r2SCAN+rVV10 run on rhombohedral TlHfTe2 in R-3m finished: net moment per formula unit = 0.00 μB